DFT results

r2SCAN run on GeMnPu (P6_3/mmc, hexagonal) finished: energy above the convex hull = 0.0 meV atom⁻¹, cohesion energy = 4.00 eV atom⁻¹, DOS(EF) = 1.37 per eV per atom, bare Sommerfeld coefficient = 9.66 mJ/(mol K²), ρ = 10.54 g/cm3, formation energy E_f calculated with spin–orbit coupling (SOC) = -0.551 eV atom⁻¹
r2SCAN run on Ca2CuGe4Ir3 (P-4m2, tetragonal) finished: energy above the convex hull = 82 meV atom⁻¹, cohesion energy = 5.07 eV atom⁻¹, DOS(EF) = 0.52 per eV per atom, bare Sommerfeld coefficient = 12.2 mJ/(mol K²), ρ = 9.35 g/cm3, formation energy E_f calculated with spin–orbit coupling (SOC) = -0.566 eV atom⁻¹
r2SCAN run on Ca2NiRh4Sb3 (P-4m2, tetragonal) finished: energy above the convex hull = 62 meV atom⁻¹, cohesion energy = 4.47 eV atom⁻¹, DOS(EF) = 0.60 per eV per atom, bare Sommerfeld coefficient = 14.2 mJ/(mol K²), ρ = 7.66 g/cm3, formation energy E_f calculated with spin–orbit coupling (SOC) = -0.639 eV atom⁻¹
r2SCAN run on CoHfNiZr (Amm2, orthorhombic) finished: energy above the convex hull = 70 meV atom⁻¹, cohesion energy = 5.72 eV atom⁻¹, DOS(EF) = 0.71 per eV per atom, bare Sommerfeld coefficient = 6.72 mJ/(mol K²), ρ = 9.98 g/cm3, formation energy E_f calculated with spin–orbit coupling (SOC) = -0.370 eV atom⁻¹
r2SCAN run on Ca3N8Ta3W (R-3m, rhombohedral) finished: energy above the convex hull = 95 meV atom⁻¹, cohesion energy = 6.33 eV atom⁻¹, DOS(EF) = 0.39 per eV per atom, bare Sommerfeld coefficient = 13.8 mJ/(mol K²), ρ = 8.51 g/cm3, formation energy E_f calculated with spin–orbit coupling (SOC) = -1.225 eV atom⁻¹
r2SCAN run on Au5GaPd4 (C2/m, monoclinic) finished: energy above the convex hull = 30 meV atom⁻¹, cohesion energy = 3.87 eV atom⁻¹, DOS(EF) = 0.28 per eV per atom, bare Sommerfeld coefficient = 6.5 mJ/(mol K²), ρ = 15.18 g/cm3, formation energy E_f calculated with spin–orbit coupling (SOC) = -0.237 eV atom⁻¹
r2SCAN run on Al9Cu2Y3 (Immm, orthorhombic) finished: energy above the convex hull = 26 meV atom⁻¹, cohesion energy = 4.20 eV atom⁻¹, DOS(EF) = 0.26 per eV per atom, bare Sommerfeld coefficient = 8.5 mJ/(mol K²), ρ = 4.13 g/cm3
r2SCAN run on MgRh5Si2Y2 (P4/mbm, tetragonal) finished: energy above the convex hull = 2 meV atom⁻¹, cohesion energy = 5.63 eV atom⁻¹, DOS(EF) = 0.23 per eV per atom, bare Sommerfeld coefficient = 5.3 mJ/(mol K²), ρ = 7.79 g/cm3
r²SCAN+rVV10 run on Br12La7Re (R-3, rhombohedral) finished: energy above the convex hull = 29 meV atom⁻¹, cohesion energy = 4.62 eV atom⁻¹, DOS(EF) = 0.18 per eV per atom, bare Sommerfeld coefficient = 8.6 mJ/(mol K²), ρ = 4.89 g/cm3, formation energy E_f calculated with spin–orbit coupling (SOC) = -1.843 eV atom⁻¹
r2SCAN run on BiGeO6Ti (P-31c, trigonal) finished: energy above the convex hull = 85 meV atom⁻¹, cohesion energy = 5.12 eV atom⁻¹, DOS(EF) = 0.28 per eV per atom, bare Sommerfeld coefficient = 6.03 mJ/(mol K²), ρ = 6.75 g/cm3, formation energy E_f calculated with spin–orbit coupling (SOC) = -1.963 eV atom⁻¹
r2SCAN run on CuPdPtSc (I-4m2, tetragonal) finished: energy above the convex hull = 33 meV atom⁻¹, cohesion energy = 5.24 eV atom⁻¹, DOS(EF) = 0.28 per eV per atom, bare Sommerfeld coefficient = 2.64 mJ/(mol K²), ρ = 11.19 g/cm3, formation energy E_f calculated with spin–orbit coupling (SOC) = -0.798 eV atom⁻¹
r2SCAN run on Al2Ni6Zr3 (Im-3m, cubic) finished: energy above the convex hull = 14 meV atom⁻¹, cohesion energy = 5.32 eV atom⁻¹, DOS(EF) = 0.76 per eV per atom, bare Sommerfeld coefficient = 19.6 mJ/(mol K²), ρ = 7.25 g/cm3
r2SCAN run on In2Si4Sr3 (C2/m, monoclinic) finished: energy above the convex hull = 110 meV atom⁻¹, cohesion energy = 3.59 eV atom⁻¹, DOS(EF) = 0.14 per eV per atom, bare Sommerfeld coefficient = 3.06 mJ/(mol K²), ρ = 4.34 g/cm3
r2SCAN run on BiHg3Li4 (I4/mmm, tetragonal) finished: energy above the convex hull = 25 meV atom⁻¹, cohesion energy = 1.64 eV atom⁻¹, DOS(EF) = 0.28 per eV per atom, bare Sommerfeld coefficient = 5.36 mJ/(mol K²), ρ = 8.80 g/cm3, formation energy E_f calculated with spin–orbit coupling (SOC) = -0.416 eV atom⁻¹
r2SCAN run on ordered MnGa0.5Al0.5 (Pmmm, orthorhombic) finished: energy above the convex hull = 0.0 meV atom⁻¹, cohesion energy = 3.51 eV atom⁻¹, DOS(EF) = 0.33 per eV per atom, bare Sommerfeld coefficient = 1.56 mJ/(mol K²), ρ = 6.13 g/cm3
r2SCAN run on TaPt6In (P4/mmm) finished: energy above the convex hull = 0.0 meV atom⁻¹, cohesion energy = 6.21 eV atom⁻¹, DOS(EF) = 0.14 per eV per atom, bare Sommerfeld coefficient = 2.64 mJ/(mol K²), ρ = 19.13 g/cm3, formation energy E_f calculated with spin–orbit coupling (SOC) = -0.630 eV atom⁻¹
r2SCAN run on Co3CrV2 (Cmmm, orthorhombic) finished: energy above the convex hull = 48 meV atom⁻¹, cohesion energy = 4.56 eV atom⁻¹, DOS(EF) = 0.94 per eV per atom, bare Sommerfeld coefficient = 13.38 mJ/(mol K²), ρ = 7.66 g/cm3
r²SCAN+U run on FeO6Ru3 (Cmmm, orthorhombic) finished: energy above the convex hull = 162 meV atom⁻¹, DOS(EF) = 0.35 per eV per atom, bare Sommerfeld coefficient = 8.3 mJ/(mol K²), ρ = 6.83 g/cm3
r2SCAN run on Fe4HfSc (F-43m, cubic) finished: energy above the convex hull = 0.0 meV atom⁻¹, cohesion energy = 5.06 eV atom⁻¹, DOS(EF) = 0.35 per eV per atom, bare Sommerfeld coefficient = 4.92 mJ/(mol K²), ρ = 8.54 g/cm3, formation energy E_f calculated with spin–orbit coupling (SOC) = -0.225 eV atom⁻¹
r2SCAN run on B2Co5GaNb2 (P4/mbm, tetragonal) finished: energy above the convex hull = 24 meV atom⁻¹, cohesion energy = 5.53 eV atom⁻¹, DOS(EF) = 0.56 per eV per atom, bare Sommerfeld coefficient = 13.3 mJ/(mol K²), ρ = 8.66 g/cm3
r2SCAN run on Pb3SbZr5 (P6_3/mcm, hexagonal) finished: energy above the convex hull = 0.0 meV atom⁻¹, cohesion energy = 4.88 eV atom⁻¹, DOS(EF) = 0.41 per eV per atom, bare Sommerfeld coefficient = 8.82 mJ/(mol K²), ρ = 9.57 g/cm3, formation energy E_f calculated with spin–orbit coupling (SOC) = -0.512 eV atom⁻¹
r²SCAN+rVV10 run on Cs2CuBr3Cl (Immm) finished: energy above the convex hull = 29 meV atom⁻¹, cohesion energy = 3.08 eV atom⁻¹, DOS(EF) = 0.14 per eV per atom, bare Sommerfeld coefficient = 2.31 mJ/(mol K²), ρ = 4.37 g/cm3
r2SCAN run on LaO4RhSr (I4mm, tetragonal) finished: energy above the convex hull = 30 meV atom⁻¹, cohesion energy = 5.76 eV atom⁻¹, DOS(EF) = 0.04 per eV per atom, bare Sommerfeld coefficient = 0.70 mJ/(mol K²), ρ = 6.72 g/cm3
r2SCAN run on FeIr3Rh (P-1, triclinic) finished: energy above the convex hull = 63 meV atom⁻¹, cohesion energy = 6.34 eV atom⁻¹, DOS(EF) = 0.87 per eV per atom, bare Sommerfeld coefficient = 10.30 mJ/(mol K²), ρ = 17.7 g/cm3, formation energy E_f calculated with spin–orbit coupling (SOC) = -0.049 eV atom⁻¹